Computed values

Q: What does r²SCAN+D4 give for rubidium sodium hydride (RbNa<sub>2</sub>H<sub>3</sub>) (space group Immm)?
A: The unit cell volume is 217.4 Å³ and the number of formula units Z is 2.

Q: What does HISS give for AgCuAsO<sub>4</sub> (space group I-4) (remark: doubtful: it relaxed to a cell whose proportions differ from the given one's by over 8%)?
A: The unit cell volume is 200.8 Å³, the number of formula units Z is 2 and the volume per atom is 14.34 Å³.

Task: estimate the PET-MAD-S 1.6 (machine-learned potential) result for Al4P2AsSb (space group Pmm2).
Answer: unit cell volume 185.4 Å³, number of formula units Z 1 and volume per atom 23.17 Å³

Q: What does r²SCAN+rVV10 give for Nb<sub>3</sub>Se<sub>8</sub>Br<sub>4</sub> (space group C2/m)?
A: The unit cell volume (Z = 4) is 1665 Å³ and the volume per atom is 27.75 Å³.

Q: What does PBEsol give for LuPtSn (space group P-62m)?
A: The unit cell volume (9 atoms) is 183.3 Å³.

Q: What does PBEsol give for HgPbSSe (space group P3m1)?
A: The unit cell volume is 126.9 Å³ and the number of formula units Z is 1.

Task: estimate the PBEsol result for tin germanide (SnGe) (space group P6<sub>3</sub>mc).
Answer: unit cell volume 114.2 Å³, number of formula units Z 2 and volume per atom 28.54 Å³

Q: What does r2SCAN give for intermetallic TiMo (space group Cmmm)?
A: The unit cell volume is 63.24 Å³, the number of atoms in the cell is 4 and the volume per atom is 15.81 Å³.

Task: estimate the r2SCAN result for CsNaLiNiO<sub>2</sub> (space group I-4m2).
Answer: unit cell volume 194.3 Å³ and number of formula units Z 2

Q: What does r2SCAN give for Ti4MnN2 (space group Cmcm)?
A: The unit cell volume is 335.7 Å³ and the number of formula units Z is 4.

Task: estimate the r2SCAN result for intermetallic Pd<sub>3</sub>Pt<sub>9</sub>Al<sub>4</sub> (space group Amm2).
Answer: unit cell volume (32 atoms) 470.0 Å³ and volume per atom 14.69 Å³

Q: What does r²SCAN+rVV10 give for francium phosphide (FrP<sub>7</sub>) (space group Pbcm)?
A: The unit cell volume is 858.2 Å³, the number of atoms in the cell is 32 and the volume per atom is 26.82 Å³.

Task: estimate the r²SCAN+rVV10 result for Na2Pt(OH)6 (space group P-3).
Answer: unit cell volume (Z = 1) 130.5 Å³

Q: What does HISS give for bismuth antimonide (BiSb<sub>3</sub>) (space group R-3m)?
A: The unit cell volume (hexagonal axes, Z = 6) is 788.9 Å³.

Task: estimate the HSEsol result for chalcopyrite TlCuSe<sub>2</sub>.
Answer: unit cell volume (Z = 4) 396.2 Å³ and volume per atom 24.76 Å³

Task: estimate the SevenNet-l3i5 (machine-learned potential) result for Li4In2PbSn (space group R-3m).
Answer: unit cell volume (hexagonal axes) 495.7 Å³ and number of formula units Z 3

Task: estimate the HSEsol result for Ba12PbZn12ZrS28 (space group I4/m).
Answer: unit cell volume 2581 Å³ and number of atoms in the cell 108

Task: estimate the r²SCAN+rVV10 result for Ba2PdI4 (space group P4/mmm).
Answer: unit cell volume 276.3 Å³ and number of atoms in the cell 7

Task: estimate the PBEsol result for intermetallic Mo<sub>3</sub>Co<sub>3</sub>Al<sub>2</sub> (space group R32).
Answer: unit cell volume (hexagonal axes, Z = 3) 314.3 Å³

Task: estimate the PBEsol result for Hg2SiSe4 (space group I-4).
Answer: unit cell volume 356.9 Å³ and number of formula units Z 2

Q: What does r²SCAN+rVV10 give for HfNH (space group R-3m)?
A: The unit cell volume (hexagonal axes) is 189.0 Å³, the number of formula units Z is 6 and the volume per atom is 10.50 Å³.

Task: estimate the LDA result for NaLiHgTe2 (space group I-4m2).
Answer: unit cell volume (Z = 2) 268.8 Å³

Q: What does r2SCAN give for MgS (space group F-43m)?
A: The unit cell volume (8 atoms) is 181.5 Å³.

Task: estimate the HSE06 result for intermetallic BaAuZn<sub>2</sub>Ga (space group I4mm).
Answer: unit cell volume (Z = 2) 228.1 Å³

Q: What does PBEsol give for intermetallic Mn<sub>5</sub>Co<sub>4</sub>Ni (space group P4/mmm)?
A: The unit cell volume (10 atoms) is 112.6 Å³.

Task: estimate the r2SCAN result for intermetallic BaMg<sub>4</sub>Zn (space group Pmma).
Answer: unit cell volume (12 atoms) 327.0 Å³

Q: What does PET-OMat-S (machine-learned potential) give for intermetallic TiCo<sub>4</sub>Ag<sub>3</sub> (space group I4/mmm)?
A: The unit cell volume (Z = 2) is 224.1 Å³.

Task: estimate the PBEsol result for intermetallic CoAgAl (space group F-43m) (remark: not the ground state).
Answer: unit cell volume 197.5 Å³ and number of formula units Z 4

Q: What does r²SCAN+rVV10 give for yttrium copper telluride (Y<sub>7</sub>Cu<sub>2</sub>Te<sub>2</sub>) (space group Imm2)?
A: The unit cell volume (Z = 2) is 592.7 Å³ and the volume per atom is 26.94 Å³.

Task: estimate the PW91 result for MoRu (space group P4/mmm).
Answer: unit cell volume 29.63 Å³ and number of atoms in the cell 2

Q: What does PBE give for intermetallic Lu<sub>2</sub>Os (space group I4/mcm)?
A: The unit cell volume is 274.4 Å³, the number of atoms in the cell is 12 and the volume per atom is 22.87 Å³.

Task: estimate the MACE-MPA-0 (machine-learned potential) result for Co<sub>5</sub>Pd<sub>3</sub>SiGe<sub>3</sub> (space group P3m1).
Answer: unit cell volume (12 atoms) 157.5 Å³ and volume per atom 13.13 Å³